Formula & Space group & Functional & Result & measured \\
\hline
NpCdCsTe3 & Cmcm & r²SCAN+rVV10 & computed smallest valence-to-conduction band separation at the same k-point 1.15 eV; bandgap calculated with spin–orbit coupling (SOC) 0.86 eV & - \\
Na2Mg2(C2O4)3·2H2O & P21/c & r²SCAN+rVV10 & computed smallest valence-to-conduction band separation at the same k-point 4.15 eV & - \\
ThCaI6 & P-31c & hybrid DFT (HSE06) & computed smallest valence-to-conduction band separation at the same k-point 3.98 eV & - \\
Ba2CoWO6 & Fm-3m & HSEsol & computed smallest valence-to-conduction band separation at the same k-point 3.26 eV & - \\
OI-TiO2 & - & hybrid DFT (HSE06) & computed smallest valence-to-conduction band separation at the same k-point 3.80 eV & band gap 3.1 eV (brookite) \\
ordered In1.5Ga0.5F3 & Fm-3m & DFT (r2SCAN) & computed smallest valence-to-conduction band separation at the same k-point 2.32 eV & - \\
Zr2Ag3F14 & P-1 & hybrid DFT (HSE06) & computed smallest valence-to-conduction band separation at the same k-point 2.92 eV & - \\
RbFr2AsI6 & Fm-3m & hybrid DFT (HSE06) & computed smallest valence-to-conduction band separation at the same k-point 3.07 eV; bandgap calculated with spin–orbit coupling (SOC) 2.82 eV; computed lowest direct energy gap with spin–orbit effects 2.82 eV & - \\
ordered Rb2Te0.5Se0.5 & P4/mmm & hybrid DFT (HSE06) & computed smallest valence-to-conduction band separation at the same k-point 2.67 eV; bandgap calculated with spin–orbit coupling (SOC) 2.48 eV; computed lowest direct energy gap with spin–orbit effects 2.48 eV & - \\
TiAg2Cs2S4 & P42/mcm & HSE06+D3 & computed smallest valence-to-conduction band separation at the same k-point 2.88 eV & - \\
TiCoBi2O6 & R3 & r²SCAN+U & computed smallest valence-to-conduction band separation at the same k-point 3.00 eV; bandgap calculated with spin–orbit coupling (SOC) 2.45 eV & - \\
C16H12Br2CuN8 & P-1 & r²SCAN+rVV10 & computed smallest valence-to-conduction band separation at the same k-point 1.75 eV & - \\
Fr3MoH8 & I-42m & hybrid DFT (HSE06) & computed smallest valence-to-conduction band separation at the same k-point 2.81 eV & - \\
CsWP2O8 & C2/m & hybrid DFT (HSE06) & computed smallest valence-to-conduction band separation at the same k-point 1.84 eV & - \\
AlLa2N3 & C2/c & hybrid DFT (HSE06) & computed smallest valence-to-conduction band separation at the same k-point 2.62 eV; bandgap calculated with spin–orbit coupling (SOC) 2.56 eV & - \\
CrBaKCl6 & P-31c & r²SCAN+U+rVV10 & computed smallest valence-to-conduction band separation at the same k-point 3.05 eV & - \\
C4H5N5O2 & P21/c & hybrid DFT (HSE06) & computed smallest valence-to-conduction band separation at the same k-point 5.25 eV; bandgap calculated with spin–orbit coupling (SOC) 5.21 eV & - \\
CsNaMnCl4 & P21/m & hybrid DFT (HSE06) & computed smallest valence-to-conduction band separation at the same k-point 5.38 eV & - \\
C18H18N4O10S2 & P-1 & hybrid DFT (HSE06) & computed smallest valence-to-conduction band separation at the same k-point 3.44 eV; bandgap calculated with spin–orbit coupling (SOC) 3.43 eV & - \\
CsReCl4 & Ama2 & hybrid DFT (HSE06) & computed smallest valence-to-conduction band separation at the same k-point 1.83 eV; bandgap calculated with spin–orbit coupling (SOC) 1.75 eV; computed lowest direct energy gap with spin–orbit effects 1.75 eV & - \\
InRbI2 & Pnma & HSE06+D3 & computed smallest valence-to-conduction band separation at the same k-point 1.36 eV; ρ_calc 4.51 g/cm³ & - \\
matlockite-type BiOI & - & hybrid DFT (HSE06) & computed smallest valence-to-conduction band separation at the same k-point 2.64 eV & smallest direct gap 1.94 eV (298 K, optical absorption) \\
RhYTeO6 & P-31c & hybrid DFT (HSE06) & computed smallest valence-to-conduction band separation at the same k-point 4.20 eV; bandgap calculated with spin–orbit coupling (SOC) 4.06 eV; computed lowest direct energy gap with spin–orbit effects 4.17 eV & - \\
Rb4KCuSb2 & R-3m & hybrid DFT (HSE06) & computed smallest valence-to-conduction band separation at the same k-point 1.48 eV; bandgap calculated with spin–orbit coupling (SOC) 1.28 eV; computed lowest direct energy gap with spin–orbit effects 1.32 eV & - \\
AlSe & P63/mmc & r²SCAN+rVV10 & computed smallest valence-to-conduction band separation at the same k-point 2.58 eV & - \\
Sn2(OH)Cl2F3 & P1 & hybrid DFT (HSE06) & computed smallest valence-to-conduction band separation at the same k-point 4.28 eV & - \\
W2AgBaO8 & P-1 & hybrid DFT (HSE06) & computed smallest valence-to-conduction band separation at the same k-point 1.91 eV; bandgap calculated with spin–orbit coupling (SOC) 1.63 eV & - \\
ordered Hg0.5Cd0.5O & C2/m & GW (G0W0 from r²SCAN) & computed smallest valence-to-conduction band separation at the same k-point 2.03 eV; quasiparticle residue at the top of the valence band 0.74; QP renormalization factor Z_CBM 0.81; bandgap calculated with spin–orbit coupling (SOC) 2.05 eV; computed lowest direct energy gap with spin–orbit effects 2.08 eV & - \\
BeRbSbTe3 & P21/m & r²SCAN+rVV10 & computed smallest valence-to-conduction band separation at the same k-point 1.54 eV; bandgap calculated with spin–orbit coupling (SOC) 1.19 eV & - \\
PtC10N2H10Cl4 & C2/m & hybrid DFT (HSE06) & computed smallest valence-to-conduction band separation at the same k-point 2.01 eV; bandgap calculated with spin–orbit coupling (SOC) 1.74 eV; computed lowest direct energy gap with spin–orbit effects 1.74 eV & - \\
Sn2HfRa3O9 & P-3m1 & DFT (r2SCAN) & computed smallest valence-to-conduction band separation at the same k-point 3.12 eV; bandgap calculated with spin–orbit coupling (SOC) 2.93 eV & - \\
Pt2AgS3 & P-3m1 & hybrid DFT (HSE06) & computed smallest valence-to-conduction band separation at the same k-point 1.24 eV; bandgap calculated with spin–orbit coupling (SOC) 0.87 eV; computed lowest direct energy gap with spin–orbit effects 1.05 eV & - \\